Calculations on Ta4CoOs3 in Im-3m with DFT (r2SCAN) yield a unit cell volume (16 atoms) of 250.4 Å³.
With DFT (r2SCAN), we obtain for Y2OS2 in P2_1/c a volume of the conventional unit cell (Z = 4) of 386.4 Å³.
With SevenNet-0 (machine-learned potential), we obtain for Sc2Pb4NbBiO12 in Pmm2 a unit cell volume (Z = 1) of 297.3 Å³.
Calculations on Ga2Se2Te in R-3m with vdW-DF yield a volume of the conventional unit cell (hexagonal axes, 15 atoms) of 408.6 Å³.
Calculations on CaAl4 in I4/mmm with DFT (r2SCAN) yield a unit cell volume (Z = 2) of 210.3 Å³ and a volume per atom of 21.03 Å³.
With MACE-MPA-0 (machine-learned potential), we obtain for Ba2CuO2Br in R-3m a unit cell volume (hexagonal axes) of 489.6 Å³ and a number of formula units Z of 3.
With hybrid DFT (HSE06), we obtain for Hf5NbB4 in P4/m a unit cell volume (Z = 1) of 142.9 Å³.
With Tersoff (force field), we obtain for SiGe3 in Cm a volume of the unit cell of 371.4 Å³ and a number of atoms in the cell of 16.